a learned potential, on slabs that it relaxed and DFT didn't gives CoAs [Pnma] a mean surface energy of the equilibrium shape, from slabs that a learned potential relaxed and DFT didn't of 1.37 J/m², a share of the equilibrium shape on its main form of face, from slabs that a learned potential relaxed and DFT didn't of 31.9 %, a flatness of the equilibrium shape, from slabs that a learned potential relaxed and DFT didn't of 1.09, an elongation of the equilibrium shape, from slabs that a learned potential relaxed and DFT didn't of 1.01 and a sphericity of the equilibrium shape, from slabs that a learned potential relaxed and DFT didn't of 0.94.